Q: What does PBEsol give for CaCoOSe [Cmcm]?
A: The cell volume V is 247.9 Å³ and the number of atoms in the cell is 16.

Task: estimate the r2SCAN+D3(BJ) result for SnTa2Te6 [P-1].
Answer: conventional cell volume (Z = 1) 261.7 Å³

Task: estimate the PBEsol result for Co3Al [Pm-3m].
Answer: volume of the conventional unit cell (4 atoms) 43.96 Å³ and volume per atom 10.99 Å³

Q: What does rigid-ion Morse (force field) give for ZrSiO<sub>4</sub> [P2]?
A: The cell volume (18 atoms) is 306.3 Å³ and the volume per atom is 17.02 Å³.

Task: estimate the PBE result for Au4PbGe [I-4m2].
Answer: unit-cell volume (Z = 2) 256.0 Å³

Task: estimate the PBEsol result for Ba4SrCa3Bi4 [I-42m].
Answer: cell volume 923.8 Å³ and number of formula units Z 2

Q: What does r2SCAN+U give for CrPa(PO4)2 [C2/m]?
A: The unit cell volume is 296.6 Å³ and the number of atoms in the cell is 24.

Task: estimate the r2SCAN result for Li<sub>2</sub>TiO<sub>3</sub> [P3<sub>1</sub>12].
Answer: unit cell volume 152.8 Å³ and number of formula units Z 3

Task: estimate the r2SCAN+rVV10 result for Nd<sub>5</sub>Bi<sub>3</sub> [P6<sub>3</sub>/mcm].
Answer: unit cell volume 505.4 Å³ and number of atoms in the cell 16

Q: What does MACE-MPA-0 (machine-learned potential) give for SnGe<sub>4</sub>O<sub>5</sub> [I4/mmm] (remark: doubtful: it relaxed to a cell whose proportions differ from the given one's by over 8%)?
A: The unit-cell volume is 323.7 Å³ and the number of formula units Z is 2.

Task: estimate the LDA result for CaHf(BO<sub>3</sub>)<sub>2</sub> [R-3].
Answer: unit cell volume (hexagonal axes) 323.1 Å³ and number of atoms in the cell 30

Task: estimate the PBEsol result for Ti6HfV2In3 [Cmmm].
Answer: cell volume (24 atoms) 416.5 Å³

Task: estimate the MS2 result for Hf<sub>3</sub>Ge<sub>2</sub> [P4/mbm].
Answer: unit cell volume (10 atoms) 182.1 Å³

Task: estimate the LDA result for Ir<sub>2</sub>Pt [Immm].
Answer: volume of the unit cell (6 atoms) 84.98 Å³ and volume per atom 14.16 Å³

Q: What does r2SCAN+U give for Ac3Al2MoO9 [P-3m1]?
A: The unit cell volume (15 atoms) is 184.0 Å³.

Q: What does PBEsol give for TiWC [P3m1]?
A: The unit-cell volume (Z = 1) is 36.89 Å³ and the volume per atom is 12.30 Å³.

Q: What does r2SCAN give for ZrTiPt<sub>10</sub>P<sub>2</sub> [I4/mmm]?
A: The unit cell volume is 436.3 Å³, the number of formula units Z is 2 and the volume per atom is 15.58 Å³.

Task: estimate the r2SCAN result for CuNiSeS [R3m].
Answer: unit cell volume (hexagonal axes, 12 atoms) 218.2 Å³

Q: What does PET-MAD-S 1.6 (machine-learned potential) give for Rb4HCl3 [P4/mmm]?
A: The volume of the unit cell (8 atoms) is 278.0 Å³.

Task: estimate the OFR2 result for BaSrAl<sub>4</sub>S<sub>8</sub> [C222].
Answer: unit-cell volume 669.9 Å³ and number of formula units Z 2

Task: estimate the optB88-vdW result for InBi<sub>2</sub> [P6/mmm].
Answer: volume of the unit cell (Z = 1) 100.2 Å³ and volume per atom 33.41 Å³

Q: What does PBEsol give for LaSb5O12 [R-3m]?
A: The unit cell volume (hexagonal axes, 54 atoms) is 765.6 Å³.

Task: estimate the r2SCAN+rVV10 result for GeC<sub>6</sub>As<sub>2</sub>H<sub>18</sub>Cl<sub>4</sub> [P2<sub>1</sub>/c].
Answer: unit cell volume 710.5 Å³ and number of atoms in the cell 62

Task: estimate the PET-OMat-S (machine-learned potential) result for Li2SnGeS4 [Cm].
Answer: cell volume V 352.1 Å³, number of formula units Z 2 and volume per atom 22.00 Å³

Q: What does r2SCAN+D3(BJ) give for ZrSe<sub>3</sub> [P2<sub>1</sub>/m]?
A: The conventional cell volume is 191.6 Å³ and the number of formula units Z is 2.

Task: estimate the PBEsol result for Y<sub>3</sub>Co<sub>2</sub>C<sub>2</sub> [I-4m2].
Answer: volume of the unit cell 249.8 Å³ and number of atoms in the cell 14

Q: What does r2SCAN give for CdTcF<sub>6</sub> [R-3]?
A: The unit-cell volume (hexagonal axes, Z = 3) is 346.1 Å³.

Task: estimate the PET-MAD-S 1.6 (machine-learned potential) result for La<sub>3</sub>CuSiSe<sub>7</sub> [P6<sub>3</sub>].
Answer: unit cell volume 615.9 Å³, number of atoms in the cell 24 and volume per atom 25.66 Å³

Q: What does r2SCAN+SOC give for AgIn<sub>2</sub> [P6<sub>3</sub>/mmc]?
A: The cell volume V (Z = 2) is 134.9 Å³.

Task: estimate the r2SCAN result for Hf<sub>6</sub>IrPt<sub>2</sub> [I4/mmm].
Answer: volume of the unit cell 342.7 Å³ and number of formula units Z 2

Task: estimate the PBE result for Sr3Tl2Ge [Cmcm].
Answer: unit cell volume (24 atoms) 829.7 Å³ and volume per atom 34.57 Å³

Task: estimate the PBE result for Cr<sub>6</sub>Fe<sub>6</sub>C [Fd-3m].
Answer: conventional cell volume 1125 Å³ and number of atoms in the cell 104